We ran DFT-PBEsol on GaAsSSe3 [P1] and found that its unit cell volume (Z = 1) is 151.3 Å³.